First-principles data

[vdW-DF] CaSc₂Pt₃ (#123): unit-cell volume = 119.6 Å³, number of atoms in the cell = 6, volume per atom = 19.93 Å³
[PBEsol] antiperovskite Y₃TlC: unit-cell volume (Z = 1) = 114.4 Å³